DFT results

Formula & System & Functional & Remark & Result \\
\hline
Pr2O3 (110) [Ia-3] with a TaIr3 (110) [Pm-3m] overlayer & - & r²SCAN+rVV10 with HSE06 band edges & this method failed a lab check: a barrier's change between two metals on one substrate; 4f levels left out & Φ_Bn 1.40 eV; Φ_Bp 3.65 eV \\
film of amorphous Ca0.5P0.5O1.5N0.17 on Ge & - & r²SCAN with hybrid band edges & a learned potential made the glass; this method failed its lab check & ΔE_c (insulator relative to the semiconductor) 4.01 eV; ΔE_v (hole barrier) 3.037 eV \\
AgGaSe2 (110) [I-42d] with a Fe (110) [Im-3m] overlayer & - & r²SCAN+rVV10 with HSE06 band edges & this method failed a lab check: a barrier's change between two metals on one substrate & Φ_Bn -0.13 eV; Φ_Bp 1.52 eV \\
Al(001) on LaInO3(001) (orthorhombic perovskite structure) & - & r²SCAN+rVV10 with HSE06 band edges & - & Φ_Bn 0.83 eV \\
WGe2 on BeTe (110) & - & r²SCAN with HSE06 band edges & this method failed a lab check: a barrier's change between two contacts on one III–V crystal; this method failed a lab check: a barrier's change between two nitrides or other such compounds on Si or Ge & Φ_Bn 1.74 eV; Φ_Bp 0.67 eV \\
NbSi2 on diamond(111) & - & r²SCAN with HSE06 band edges & this method failed its lab check & Φ_Bn 4.10 eV; Φ_Bp 1.19 eV \\
MoSi2 on Ge (110) & - & r²SCAN with HSE06 band edges & - & Φ_Bn 0.554 eV; Φ_Bp 0.0990 eV \\
PbTiO3 (100) [P4mm] with an YMg (110) [Pm-3m] overlayer & - & r²SCAN+rVV10 with HSE06 band edges & this method failed a lab check: a barrier's change between two metals on one substrate & Φ_Bn 0.16 eV; Φ_Bp 2.69 eV \\
substitutional La on the Ti site at the C49-TiSi2(131)/Si(111) interface & 1.3×10¹⁴ per cm² & r2SCAN & an idealized interface; this method failed its lab check & electron Schottky barrier height 0.57 eV; Schottky barrier height for holes 0.21 eV \\
P63/mmc TiSe(10-10) on P-3m1 HfSe2(0001) & - & r²SCAN+rVV10 with HSE06 band edges & this method failed a lab check: a barrier's change between two metals on one substrate & Φ_Bn 0.21 eV; Φ_Bp 0.78 eV \\
film of amorphous Al0.8Ca0.2O1.4 on 1L-WSe2 & - & r²SCAN with hybrid band edges & a learned potential made the glass; this method failed its lab check & ΔE_c (insulator relative to the semiconductor) 1.99 eV; ΔE_v (hole barrier) 3.234 eV \\
I41/amd YSi2(001) on P63/mmc BaAgP(10-10) & - & r²SCAN+rVV10 with HSE06 band edges & this method failed a lab check: a barrier's change between two metals on one substrate & Φ_Bn 0.77 eV; Φ_Bp -0.03 eV \\
Au(001) on TeO2(101) (paratellurite structure) & - & r²SCAN+rVV10 with HSE06 band edges & - & Φ_Bn 1.68 eV \\
K3AuO (110) [Pm-3m] with a Cu3Au (110) [Pm-3m] overlayer & - & r²SCAN+rVV10 with HSE06 band edges & this method failed a lab check: a barrier's change between two metals on one substrate & Φ_Bn 0.50 eV; Φ_Bp 0.91 eV \\
Hf2Pd on β-Ga2O3 (001) & - & r²SCAN with HSE06 band edges & this method failed its lab check & Φ_Bn 0.08 eV; Φ_Bp 4.11 eV \\
Al (111) on top of SrO-terminated SrTiO3 (001) (cubic perovskite type) & - & r²SCAN+rVV10 with HSE06 band edges & - & Φ_Bn 0.06 eV \\